Calculations on HfSn2GeO8 [Cmm2] with LDA (remark: doubtful: it includes the strain energy of another functional's geometry) yield a ΔHf of -2.49 eV per atom.